Calculated properties

PtGaO4 (#109) / DFT (r2SCAN) / absorption of a small sphere in water (400 to 700 nm): 6.6 μm²/μm³ / absorption of a small sphere in water (700 to 1350 nm): 12 μm²/μm³
La2MgPdO6 (#14) / DFT (r2SCAN) / electron density of states mass: 3.1 m_e / effective density of conduction states at 300 K: 1.3e+20 per cm³ / distance to the next conduction band: 0.00 eV / hole mass: 3.4 m_e / hole density of states mass: 6.9 m_e / effective density of valence states at 300 K: 4.5e+20 per cm³
ZrVAt6 (#162) / hybrid DFT (HSE06) / theoretical least direct gap: 2.01 eV
PbBiTe2 (#166) / G0W0 from r2SCAN / lifetime of electrons at 2 eV by G0W0: 4.6 fs / inelastic mean free path of electrons at 2 eV by G0W0: 5.4 nm / inelastic mean free path of electrons at 5 eV by G0W0: 2.2 nm / lifetime of holes at 2 eV by G0W0: 14.8 fs / inelastic mean free path of holes at 2 eV by G0W0: 11.3 nm
trigonal SiO2(10-10)/AlN(11-20) interface / r2SCAN+rVV10 with HSE06 band edges / valence offset (film less substrate): -2.37 eV / conduction offset (film less substrate): -0.146 eV
Cs2Ni3S4 (#194) / r2SCAN+SOC (remark: The undoped crystal's own electrons and holes change the coefficient by 10 μV/K or more up to 10¹⁹ per cm³ at 900 K, and the second set's often at heavier doping and lower temperature too. Those values, of which some even have their sign reversed, hang on the gap, and on giving electrons and holes the same relaxation time. r2SCAN usually makes a gap too narrow) / undoped Seebeck coefficient (600 K): -630 μV/K / undoped Seebeck coefficient (900 K): -511 μV/K
Ta3W2Mo (P2/m), (100) surface, 11.2 Å film / vdW-DF3-opt2 / work function: 4.14 eV
TbPd2Si2 (#139) / DFT (r2SCAN) (remark: metallic, and in good metals electrons carry most of the heat) / bulk over shear modulus: 2.38 / longitudinal sound speed: 5.16 km/s / transverse sound speed: 2.68 km/s / mean sound speed: 3.00 km/s / Debye temperature: 347 K / minimum lattice thermal conductivity: 0.89 W/(m K)